Calculations on rhombohedral Cd₂Ga₂O₅ (R3m) (shear strain of +3.6% between the [0001] and [112̄0] directions) with HSE06 hybrid DFT yield a theoretical smallest direct gap of 1.341 eV.